DFT results

Within r2SCAN+rVV10, BaIn2As2 [R-3m] is found to have a reflectance (450 nm) of 45 %, a reflectance (550 nm) of 42 %, a reflectance (633 nm) of 41 % and a reflectance (650 nm) of 40 %.
LaMg11Ag [C2/m] was studied in r2SCAN, where its reflectance (450 nm) equals 72 %, its reflectance (550 nm) equals 73 %, its reflectance (633 nm) equals 77 % and its reflectance (650 nm) equals 77 %.
Within r2SCAN+rVV10, Ca2ZnSb2 [No. 72] is found to have a reflectance (450 nm) of 43 %, a reflectance (550 nm) of 41 %, a reflectance (633 nm) of 41 % and a reflectance (650 nm) of 40 %.
SrRu2Ga2C [No. 123] was studied in r2SCAN, where its reflectance (450 nm) equals 42 %, its reflectance (550 nm) equals 47 %, its reflectance (633 nm) equals 53 % and its reflectance (650 nm) equals 54 %.
ordered Ba0.5Ca0.5Pd5 [No. 47] was studied in r2SCAN, where its reflectance (450 nm) equals 56 %, its reflectance (550 nm) equals 58 %, its reflectance (633 nm) equals 62 % and its reflectance (650 nm) equals 62 %.
Zr5Ru6Ga [No. 71] was studied in r2SCAN, where its reflectance (450 nm) equals 51 %, its reflectance (550 nm) equals 49 %, its reflectance (633 nm) equals 51 % and its reflectance (650 nm) equals 51 %.
Ti6NiC4 [No. 63] was studied in r2SCAN, where its reflectance (450 nm) equals 48 %, its reflectance (550 nm) equals 46 %, its reflectance (633 nm) equals 45 % and its reflectance (650 nm) equals 45 %.
NbCoIr [No. 194] was studied in r2SCAN, where its reflectance (450 nm) equals 56 %, its reflectance (550 nm) equals 56 %, its reflectance (633 nm) equals 58 % and its reflectance (650 nm) equals 58 %.
ordered W0.25Mo0.75 [No. 71] was studied in r2SCAN, where its reflectance (450 nm) equals 60 %, its reflectance (550 nm) equals 58 %, its reflectance (633 nm) equals 59 % and its reflectance (650 nm) equals 58 %.
Within r2SCAN, SrMg2Ga4Al [R-3m] is found to have a reflectance (450 nm) of 75 %, a reflectance (550 nm) of 76 %, a reflectance (633 nm) of 74 % and a reflectance (650 nm) of 74 %.
Within r2SCAN, HfTa5 [Cmmm] is found to have a reflectance (450 nm) of 38 %, a reflectance (550 nm) of 39 %, a reflectance (633 nm) of 65 % and a reflectance (650 nm) of 69 %.
Within r2SCAN, Sr3Al4 [No. 71] is found to have a reflectance (450 nm) of 44 %, a reflectance (550 nm) of 43 %, a reflectance (633 nm) of 52 % and a reflectance (650 nm) of 54 %.
Ba2Au6InGa [No. 12] was studied in r2SCAN, where its reflectance (450 nm) equals 56 %, its reflectance (550 nm) equals 61 %, its reflectance (633 nm) equals 64 % and its reflectance (650 nm) equals 63 %.
Within r2SCAN, Sc2PtIn [No. 123] is found to have a reflectance (450 nm) of 41 %, a reflectance (550 nm) of 46 %, a reflectance (633 nm) of 50 % and a reflectance (650 nm) of 51 %.
CeRhC2 [No. 78] was studied in r2SCAN, where its reflectance (450 nm) equals 45 %, its reflectance (550 nm) equals 46 %, its reflectance (633 nm) equals 47 % and its reflectance (650 nm) equals 48 %.
Within r2SCAN, ScRhIrGa [No. 216] is found to have a reflectance (450 nm) of 41 %, a reflectance (550 nm) of 46 %, a reflectance (633 nm) of 57 % and a reflectance (650 nm) of 58 %.